First-principles data

At the PBEsol level, intermetallic NbCoSn (No. 189) shows a formation enthalpy of -0.14 eV atom⁻¹.
According to PBEsol, a neutral Mo(V) center in intermetallic V₆MoAl (No. 200) (32-site supercell) has an electronic density of states near the Fermi level (within about 0.4 eV) of 1.013 states/eV per atom.
According to HSE06, LiY₄AgO₈ (lithium yttrium silver oxide) (No. 65) has a calculated smallest direct band-gap energy Eg,dir of 2.78 eV and a calculated electronic band gap Eg with SOC included of 2.66 eV.
At the r²SCAN level, the 121Sb Mössbauer spectrum of FeV6Sb3O24 (R3) shows an average Mössbauer isomer shift (IS) referenced to InSb of 9.12 mm/s.
At the r2SCAN+rVV10 level, the Ti(0001)/TaN(10-11) (P-6m2) interface, fit 2 shows a work of separation of 4.48 J/m², a shortest nearest-neighbor distance across the interface of 2.24 angstrom and a work function of the film minus that of the substrate of 0.414 eV.
According to r2SCAN+rVV10, Ag₄Br₂Cl₂F (No. 12) has a magnetic moment at the Br site of 0.12 μ_B and a magnetic moment at the Cl site of 0.09 μ_B.
According to HSEsol, NaMgScTeSe₂ (No. 160) has a formation enthalpy of -1.51 eV atom⁻¹.
According to HSE06, Na₂LiS₃ (sodium lithium sulfide) (No. 8) has a calculated bandgap energy of 2.85 eV.
At the r²SCAN level, YAcO₂Se (No. 99) shows a mean Bader charge on yttrium atoms of 2.15 e, a mean Bader charge on actinium atoms of 2.17 e, a mean Bader charge on oxygen atoms of -1.46 e and a mean Bader charge on selenium atoms of -1.41 e.
At the r²SCAN level, intermetallic SrIn₃ (No. 59) shows an average Bader volume of Sr of 21.8 Å³ and an average Bader volume of In of 31.8 Å³.
According to r2SCAN+rVV10, YbIn₂Se₄ (ytterbium indium selenide) (No. 66) has a √⟨u²⟩ per Cartesian component for Yb at 298 K of 0.128 angstrom, a √⟨u²⟩ per Cartesian component for In at 298 K of 0.121 angstrom and a √⟨u²⟩ per Cartesian component for Se at 298 K of 0.114 angstrom.
According to HSE06, Si20BC18N (Pmm2) has a calculated bandgap energy of 1.77 eV.
At the SevenNet-l3i5 (machine-learned potential) level, intermetallic Au₂Cu (No. 63) shows a formation enthalpy of -0.02 eV atom⁻¹.
At the PBEsol+DMFT level, Co13Sn3 (Pm-3m) shows a maximum long-time d-shell magnetic moment in the paramagnetic phase of 1.679 μ_B, a largest instantaneous d-shell magnetic moment of 1.871 μ_B and a QP mass enhancement of 5.430.
At the r²SCAN level, intermetallic Y₂CoPt (No. 26) shows an absolute local spin moment on Co including SOC of 1.59 μ_B.
According to r2SCAN+rVV10, Y₃P₂Te (No. 194) has an elastic modulus c11 of 150 GPa, an elastic modulus c12 of 46.9 GPa, an elastic modulus c13 of 54.5 GPa, an elastic modulus c33 of 146 GPa and an elastic modulus c44 of 70.7 GPa.